First-principles data

Q: What does optB88-vdW give for α-BaZn2As2 in Pnma?
A: The volume of the conventional unit cell (20 atoms) is 471.0 Å³.

Task: estimate the HSE result for CaGeBr6 in Fm-3m, No. 225.
Answer: volume of the unit cell (Z = 4) 1243 Å³ and volume per atom 38.86 Å³